Calculated properties

lithium lanthanum orthosilicate (I4̄, tetragonal), ion: Li, by: vacancy, directions: 1; a learned potential (on structures that it relaxed and DFT didn't); migration barrier for Li by vacancies along the easiest path, by a learned potential: 2.65 eV